DFT results

(010)-oriented BeSnAsP surface (Cc) | r²SCAN+rVV10 | surface ionization energy 5.23 eV
Na2AgCl3 (Immm) | PBE0 (remark: without LO-TO splitting) | highest phonon wavenumber at q = 0 (without LO–TO splitting) 179 cm-1